Computed values

At the r2SCAN meta-GGA level, YPd3S4 (Pm-3n) shows a density of 6.00 g/cm³, an energy above competing phases of 4 meV/atom, a cohesive energy of 4.58 eV/atom and a states at Fermi level of 0.42 per eV per atom.